compound  symmetry  functional  remark  result
Ga1 I1 O6 Zn1  P42nm  r²SCAN+rVV10  -  unit cell volume 189.7 Å³; number of atoms in the cell 18
Bi1 Ni2 O6 Ti1  Pbcn  r²SCAN+U+rVV10  -  unit cell volume (Z = 8) 877.6 Å³
Au5 Pt5 Sr2  Pmmm  r2SCAN  -  unit cell volume 238.7 Å³; number of atoms in the cell 12
Hg1 K1 Sb1 Sr1  P-43m  LDA  -  unit cell volume 482.8 Å³; number of atoms in the cell 16
ordered CdS0.5Se0.5  P3m1  SevenNet-0 (machine-learned potential)  -  unit cell volume (12 atoms) 337.1 Å³
O2 Sn1 V1  C2/m  r²SCAN+U  -  unit cell volume 109.0 Å³; number of formula units Z 2
chalcopyrite AgGaSe2  -  r2SCAN  -  unit cell volume (16 atoms) 397.7 Å³
HfV2In  P4/mmm  OFR2  not the ground state; doubtful  unit cell volume (Z = 1) 67.36 Å³
Ba2Ca2Zn2BiAs3  Cm  MACE-MPA-0+D3(BJ) (machine-learned potential)  -  unit cell volume 554.1 Å³; number of formula units Z 2
Mg3BeSe4  P-43m  r2SCAN  -  unit cell volume (8 atoms) 189.8 Å³
Pb2 Se3 Sn2 Te1  Cm  r²SCAN+rVV10  -  unit cell volume 467.7 Å³; number of formula units Z 2
As1 Ge1 Ir2 Sr1  I4mm  r2SCAN  -  unit cell volume (Z = 2) 200.1 Å³